Simulation summary

Sr₂PbSnO₆ (strontium lead tin oxide) (space group Fm-3m, cubic); MACE-MPA-0 (machine-learned potential); volume of the unit cell: 593.8 Å³; number of atoms in the cell: 40; volume per atom: 14.85 Å³
Cu2CaGeSe4 (space group I-42m); PET-OMat-S (machine-learned potential); volume of the unit cell: 393.8 Å³; number of atoms in the cell: 16; volume per atom: 24.61 Å³
BaCuP₂ (barium copper phosphide) (space group P2/m, monoclinic); r²SCAN; volume of the unit cell: 188.0 Å³; number of atoms in the cell: 8
intermetallic KMgBi (space group P4/nmm, tetragonal); PET-OMAD-S (machine-learned potential); volume of the unit cell: 197.4 Å³; number of formula units Z: 2
intermetallic YZr₃ (space group P6₃/mmc, hexagonal); PET-OMat-S (machine-learned potential); volume of the unit cell: 201.1 Å³; number of atoms in the cell: 8
CdZnTe₂ (cadmium zinc telluride) (space group R3m, rhombohedral); PBEsol; volume of the unit cell (hexagonal axes, 12 atoms): 369.0 Å³
Tl2Mn(SO4)2·6H2O (space group P21/c); r2SCAN+U+rVV10; volume of the unit cell (Z = 2): 667.7 Å³; volume per atom: 10.77 Å³
La4RhAu2In (space group R-3m); PBEsol; volume of the unit cell (hexagonal axes): 615.4 Å³; number of atoms in the cell: 24; volume per atom: 25.64 Å³
O₄₀Si₈Sr₂₃Xe (space group P4, tetragonal); r²SCAN; volume of the unit cell (72 atoms): 1039 Å³
As₃BIn₄P₂ (space group R3m, rhombohedral); PET-OMat-S (machine-learned potential); volume of the unit cell (hexagonal axes): 757.3 Å³; number of atoms in the cell: 30
CoAg2Ni6Cu6 (space group Fmm2); PBEsol; volume of the unit cell: 696.6 Å³; number of atoms in the cell: 60
BBeH₅ (space group I2₁2₁2₁, orthorhombic); PBE; volume of the unit cell (Z = 4): 248.4 Å³
WAlB₄ (tungsten aluminum boride) (space group P6/mmm, hexagonal); PBEsol; volume of the unit cell (6 atoms): 51.46 Å³
Al₂As₃Ga₂N (space group Amm2, orthorhombic); GFN1-xTB (tight binding); volume of the unit cell (Z = 2): 318.9 Å³
KNaH2 (space group P4/mmm); LDA; volume of the unit cell: 68.50 Å³; number of formula units Z: 1
intermetallic ZrAuGa (space group F-43m, cubic); HSEsol; volume of the unit cell: 239.3 Å³; number of atoms in the cell: 12